r²SCAN gives CaLa2Mg3 (P4/mmm, No. 123) a R(450 nm) of 56 %, a R(550 nm) of 59 %, a R(633 nm) of 61 % and a R(650 nm) of 60 %. GGA-PBEsol gives Zr4TiAg (P4/mmm, No. 123) (remark: without LO-TO splitting) a top zone-centre optical mode of 222 cm⁻¹. r²SCAN predicts that strontium monoxide (Pm-3m, No. 221) has an absolute Raman scattering efficiency of the strongest line of 0 ×10⁻⁹ per cm per sr, a Raman efficiency (total) of 0 ×10⁻⁹ per cm per sr and an average electronic dielectric constant of 4.09. In the lab, SrO (Fm-3m) shows an electronic permittivity of 3.3 (from n squared). G0W0@r2SCAN, plus r2SCAN's shift by spin-orbit coupling predicts that KSb5S8 (Pc, No. 7) (structure relaxed with r2SCAN+rVV10) has a theoretical minimum direct band gap of 2.30 eV. Experimentally, it has an optical gap of 1.82 eV (crystalline).